GFN1-xTB (tight binding) run on In3Al2P5 [P4/mmm, No. 123] finished: unit cell volume = 199.5 Å³, number of formula units Z = 1, volume per atom = 19.95 Å³